Calculated properties

r2SCAN gives silicon covered by amorphous Mg₀.₆Ti₀.₄O₁.₄ (remark: a learned potential made the glass; this method failed its lab check) a density of the dielectric of 3.265 g/cc and an optical permittivity of the dielectric of 3.624. r2SCAN gives amorphous MgZrO3 on GaN (remark: a learned potential made the glass) a density of the dielectric of 4.39 g/cc and an optical permittivity of the dielectric of 3.79. r2SCAN predicts that 4H-SiC covered by amorphous neodymium zirconate (remark: a learned potential made the glass) has a density of the dielectric of 5.946 g/cc and an optical permittivity of the dielectric of 4.199. r2SCAN predicts that amorphous Sn0.6Hf0.4O1.45N0.36 on GaN (remark: a learned potential made the glass) has a density of the dielectric of 7.338 g/cc. r2SCAN predicts that amorphous Hf0.6Al0.4O1.8 on AlGaAs2 (remark: a learned potential made the glass; this method failed its lab check) has a density of the dielectric of 6.799 g/cc and an optical permittivity of the dielectric of 3.499. r2SCAN gives 1L-WS₂ covered by amorphous Be₀.₇Si₀.₃O₁.₃ (remark: a learned potential made the glass; this method failed its lab check) a density of the dielectric of 2.296 g/cc and an optical permittivity of the dielectric of 2.392. r2SCAN predicts that amorphous Al2Hf2O7 on 4H-SiC (remark: a learned potential made the glass) has a density of the dielectric of 6.537 g/cc and an optical permittivity of the dielectric of 3.517.